Simulation summary

* SrY2Rh9 [R-3m]: r2SCAN shortest Rh–Rh distance 2.62 Å, distance between the nearest yttrium and rhodium atoms 3.01 Å, distance between the nearest strontium and rhodium atoms 3.05 Å
* intermetallic MnNi2 [No. 63]: r2SCAN distance between the nearest manganese and nickel atoms 2.46 Å, shortest Ni–Ni distance 2.46 Å
* intermetallic MoFe2Rh5 [No. 139]: r2SCAN distance between the nearest iron and rhodium atoms 2.59 Å, distance between the nearest molybdenum and rhodium atoms 2.69 Å, shortest Rh–Rh distance 2.69 Å
* AgOs2F12 (silver osmium fluoride) [No. 2]: r2SCAN+rVV10 distance between the nearest osmium and fluorine atoms 1.84 Å, distance between the nearest silver and fluorine atoms 2.25 Å
* CuFeI2Br2 [No. 1]: r2SCAN+U+rVV10 distance between the nearest iron and bromine atoms 2.38 Å, distance between the nearest copper and bromine atoms 2.44 Å, distance between the nearest copper and iodine atoms 2.56 Å
* In3Te2Se [No. 139]: r2SCAN+rVV10 distance between the nearest indium and selenium atoms 2.88 Å, distance between the nearest indium and tellurium atoms 3.04 Å
* TlIn2Ga3I6 (thallium indium gallium iodide) [No. 12]: r2SCAN+rVV10 distance between the nearest gallium and iodine atoms 3.26 Å, distance between the nearest indium and iodine atoms 3.42 Å, distance between the nearest thallium and iodine atoms 3.45 Å
* YPd3AuB (yttrium palladium gold boride) [No. 191]: r2SCAN distance between the nearest palladium and boron atoms 2.15 Å, distance between the nearest palladium and gold atoms 2.82 Å, distance between the nearest yttrium and palladium atoms 3.09 Å, distance between the nearest yttrium and gold atoms 3.15 Å